Calculated properties

formula, symmetry, functional, result
Zr2Nb, "P4/nmm, No. 129", r2SCAN, nearest-neighbour Nb–Nb distance 2.78 angstrom; minimum Zr–Nb interatomic distance 3.01 angstrom; nearest-neighbour Zr–Zr distance 3.17 angstrom
Nb, -, r2SCAN, nearest-neighbour Nb–Nb distance 2.86 angstrom
ErZnIn, "P63/mmc, No. 194", r2SCAN, minimum Zn–In interatomic distance 2.65 angstrom; minimum Er–Zn interatomic distance 3.20 angstrom
LaNiSi, "P63/mmc, No. 194", r2SCAN, minimum Ni–Si interatomic distance 2.33 angstrom; minimum La–Ni interatomic distance 3.20 angstrom
RbKZn2BiAs, P3m1, r2SCAN+rVV10, minimum Zn–As interatomic distance 2.57 angstrom; minimum Zn–Bi interatomic distance 2.58 angstrom; minimum K–Zn interatomic distance 3.53 angstrom; minimum Rb–As interatomic distance 3.67 angstrom
Ba4BiP, "P4/mmm, No. 123", r2SCAN+rVV10, minimum Ba–P interatomic distance 3.33 angstrom; minimum Ba–Bi interatomic distance 3.57 angstrom
C38H34N6O2, "P-1, No. 2", r2SCAN+rVV10, minimum H–O interatomic distance 0.98 angstrom; minimum C–H interatomic distance 1.08 angstrom; minimum C–N interatomic distance 1.17 angstrom; nearest-neighbour C–C distance 1.37 angstrom
CoSeS, "Pmn21, No. 31", r2SCAN, minimum Co–S interatomic distance 2.30 angstrom; minimum Se–S interatomic distance 2.31 angstrom